Within r²SCAN+rVV10, TaS3 in P2_1/m is found to have an ε′(633 nm) of 2.6 and a dielectric loss factor ε″ at 633 nm wavelength of 5.4.

Ca8Pd3Ag2 in Cmmm was studied in DFT-r2SCAN, where its ε′(633 nm) equals -10 and its dielectric loss factor ε″ at 633 nm wavelength equals 9.0.

Within DFT-r2SCAN, WIr3Ga2 in P4/mmm is found to have an ε′(633 nm) of -2.9 and a dielectric loss factor ε″ at 633 nm wavelength of 23.

Within DFT-r2SCAN, Ba2AuAl4Ge3 in P-4m2 is found to have an ε′(633 nm) of 1.0 and a dielectric loss factor ε″ at 633 nm wavelength of 19.

Within DFT-r2SCAN, Hf2MoRu5B2 in P4/mbm is found to have an ε′(633 nm) of 16 and a dielectric loss factor ε″ at 633 nm wavelength of 36.

Ca2RhO3 in Immm was studied in DFT-r2SCAN, where its ε′(633 nm) equals 2.8 and its dielectric loss factor ε″ at 633 nm wavelength equals 0.53.

Within DFT-r2SCAN, NiAgZn4 in C2/m is found to have an ε′(633 nm) of -4.6 and a dielectric loss factor ε″ at 633 nm wavelength of 17.

Within DFT-r2SCAN, La2YCu2 in P4/mbm is found to have an ε′(633 nm) of -7.9 and a dielectric loss factor ε″ at 633 nm wavelength of 11.

Within DFT-r2SCAN, PuMn2 in R-3m is found to have an ε′(633 nm) of -5.8 and a dielectric loss factor ε″ at 633 nm wavelength of 26.

YTaSn in P4/nmm was studied in DFT-r2SCAN, where its ε′(633 nm) equals 4.4 and its dielectric loss factor ε″ at 633 nm wavelength equals 19.

Within DFT-r2SCAN, TiRuRh2 in P4/mmm is found to have an ε′(633 nm) of 0.92 and a dielectric loss factor ε″ at 633 nm wavelength of 42.

Within DFT-r2SCAN, Rh3Zn2Sn in P-3m1 is found to have an ε′(633 nm) of 2.7 and a dielectric loss factor ε″ at 633 nm wavelength of 19.